Simulation summary

compound; symmetry; system; theory; remark; formation energy (E_F = E_g/2) [eV]
alpha-GaN; -; Ni_Ga defect, growth conditions giving the lowest defect formation energy; r²SCAN with HSE06 band edges; further charges may be stable; 3.26
PtSi3P2; P1; Pt vacancy, site 1a at 0 0 0, in the growth that favours it most; r²SCAN with HSE06 band edges; -; 3.27